First-principles data

Al5P3Sb2 in Imm2, (100) facet, 4.1 Å thick film
functional: r²SCAN+rVV10
surface ionization energy: 5.89 eV

K2InCl5·H2O in Pnma, (100) facet, outermost layer 2 H, subsurface O, Cl and 2 Cl, from the bulk band edges
functional: hybrid DFT (HSE06)
surface ionization energy: 7.84 eV

In6WO12 in R-3, (0001) facet
functional: DFT (r2SCAN)
surface ionization energy: 7.12 eV

Sr6Co(CN2)2N3 in P21212, (110) surface, ending in Sr over N, from the bulk band edges
functional: DFT (r2SCAN)
remark: The ionisation energy lies outside the usual range, so it may be wrong
surface ionization energy: 1.77 eV

W2SnS5Te in Cm, free-standing 2D crystal, layer number N = 1
functional: vdW-DF-C09
remark: doubtful
surface ionization energy: 5.82 eV

Ba8Bi4OF2 in I4/mmm, (101) surface, ending in half a plane of BaO over Ba, from the bulk band edges
functional: r²SCAN+rVV10
surface ionization energy: 2.45 eV

Ag2PdF4 in I4/mmm, (101) facet, outermost layer AgF2, subsurface Pd, from the bulk band edges
functional: hybrid DFT (HSE06)
surface ionization energy: 7.45 eV

SrMn(SeO3)2 in P21/c, (001) facet, outermost layer MnSeO, subsurface a half layer of O, a half layer of O and O, from the bulk band edges
functional: hybrid DFT (HSE06)
surface ionization energy: 5.94 eV

Ba2MgBi2 in Cmc21, (100) facet, outermost layer Ba2MgBi2, subsurface Ba2MgBi2, from the bulk band edges
functional: r²SCAN+rVV10
surface ionization energy: 3.69 eV

BiInS2 in P21/m, (11-1) facet
functional: DFT (r2SCAN)
surface ionization energy: 5.10 eV

Ba5ZrN4F2 in Amm2, (100) facet, outermost layer BaF2, subsurface Ba2N, from the bulk band edges
functional: DFT (r2SCAN)
remark: The ionisation energy lies outside the usual range, so it may be wrong
surface ionization energy: 1.68 eV

Cr2Te4O11 in P21/c, (100) facet, outermost layer O, subsurface Te, O and O, from the bulk band edges
functional: r²SCAN+U
surface ionization energy: 6.71 eV